Calculated properties

We ran DFT (r2SCAN) on BaLaIn (space group P4/nmm) and found that its worst-axis ρ_0λ is 149 ×10⁻¹⁶ Ω m² and its degree of transport spin polarisation is 41 %.

When BaIr2In3 (space group Cmcm, #63) is calculated with DFT (r2SCAN), the PDOS(E_F) of barium 5d orbitals per eV per atom of Ba is 0.50, the PDOS(E_F) of iridium 5d orbitals per eV per atom of Ir is 0.53, the PDOS(E_F) of indium 5s orbitals per eV per atom of In is 0.029 and the PDOS(E_F) of indium 5p orbitals per eV per atom of In is 0.28.

When P on Si's site in SiSe2 (space group P21/c) (site 4e at 0.36 0.2 0.36) is calculated with r²SCAN+rVV10 with HSE06 band edges, the zero-phonon line (ZPL) for electron capture at q = +1 is 1.63 eV, the relaxation energy for electron capture in charge state +1 is 0.55 eV, the average vibrational quantum for electron capture by a centre of charge +1 is 26 meV, the lower limit of the Huang-Rhys parameter for electron capture at q = +1 is 20.9, the classical barrier for nonradiative electron capture in the +1 charge state is 0.53 eV and the PL band maximum ħω_max for radiative capture of a CBM electron in charge state +1 is 1.08 eV.

We ran DFT (r2SCAN) on Ce2PtGa (space group Amm2, #38) and found that its ΔH_f is -0.9 eV per atom.

We ran r²SCAN+rVV10 on the 193Ir Mössbauer spectrum of Gd6IrI10 (space group P-1, #2) and found that its Ir isomer shift δ (vs. Ir metal) is 3.48 mm/s.

When CuRhO2 (space group P63/mmc, #194) (temperature: 300, grain: 1000) is calculated with Boltzmann equation in PET-MAD, on a structure that the potential relaxed and DFT didn't, the wave-like tunneling fraction of κ_L at room temperature from the Boltzmann transport equation with a machine learning potential is 0.00 %, the 4ph share of the total scattering rate of heat-carrying phonons at room temperature (phonon BTE with an ML potential) is 15.0 %, the phonon mean free path at 50% cumulative lattice thermal conductivity at room temperature (BTE, machine-learning potential) is 128.0 nm, the lattice thermal conductivity along the a axis at room temperature from the Boltzmann transport equation with a machine learning interatomic potential is 66.99 W/(m·K), the κ_L along b at room temperature (BTE, MLIP) is 66.99 W/(m·K) and the κ_L,c(300 K) from MLIP + phonon BTE is 54.97 W/(m·K).

When Rb2Ca2BiP (space group P4mm) is calculated with r²SCAN+rVV10, the m_e* in the ab plane is 0.22 mₑ and the electron effective mass along [001] is 0.29 mₑ.

When Zr5MnRu4 (space group P4/mmm, #123) is calculated with DFT (r2SCAN), the mean Mn spin magnetic moment including the spin polarization it induces is 2.26 Bohr magnetons.

When HfZr5Ga3N3 (space group Cm) is calculated with DFT (r2SCAN), the V/N is 16 Å³/atom.

We ran r²SCAN+U on Cu2VO3(AsO4) (space group Cc, #9) and found that its computed Kane energy parameter of the lowest vertical band-to-band transition is 0.01 eV, its computed offset of the absorption edge above E_g is 0.19 eV, its Δn at 589 nm is 0.337 and its real refractive index (589 nm) is 2.28.

We ran r²SCAN+rVV10 on CrSbS3 (space group Pnma, #62) and found that its B/G is 1.51, its speed of longitudinal sound waves is 4.58 km s⁻¹, its shear-wave speed c_s is 2.71 km s⁻¹, its average speed of sound is 3.01 km s⁻¹, its characteristic Debye temperature Θ is 328 K and its minimum lattice thermal conductivity is 0.75 W/(m·K).

When Sb2Te3 (space group R-3m) (gap: HSE06, wavelength: 193, period: 100, width: 30, height: 150) is calculated with r²SCAN, with independent particles, the n (film, λ = 193 nm) is 1.58 and the 193 nm k value of the film is 1.30.

When AuGaO2 (space group R-3m, #166) is calculated with DFT (r2SCAN), the ΔH_f is -1.3 eV per atom.

We ran DFT-PBEsol on SrPb5Te6 (space group C2/m) (+4.5% biaxial strain in the (010) plane) (remark: without LO-TO splitting) and found that its highest-frequency Γ mode without LO–TO splitting is 119 cm-1.

When 2H-MoTe2 (-1.5% strain along the [1-100] axis, no transverse cell relaxation) is calculated with r²SCAN+rVV10, the lowest q = 0 optical phonon frequency ν_opt (minus sign if imaginary) is 24.49 cm-1.

When BaBi2 (space group P21/m, #11) is calculated with r²SCAN+rVV10, the shear elastic modulus is 18.5 GPa, the Young's modulus (Y) is 46.5 GPa, the Poisson ratio is 0.25, the ρ_calc is 8.22 g/cm³, the bulk modulus under hydrostatic loading is 30.8 GPa and the universal anisotropy index A^U is 0.50.